Computed values

1. WTe₃SeBr [P1̄]: r2SCAN+rVV10 cell volume V (12 atoms) 352.2 Å³
2. Cr₄BC [Fdd2]: r²SCAN unit-cell volume (48 atoms) 430.9 Å³, volume per atom 8.976 Å³
3. FeTiGe [P6₃/mmc]: r²SCAN unit cell volume (Z = 2) 79.36 Å³, volume per atom 13.23 Å³
4. cuprite (cuprous oxide): GGA-PBE conventional cell volume 79.18 Å³, number of formula units Z 2